[PBE force theorem, mean field] TiTaMoO6 (P-31m), transition: Néel: MFA Néel temperature from force-theorem J_ij = 775 K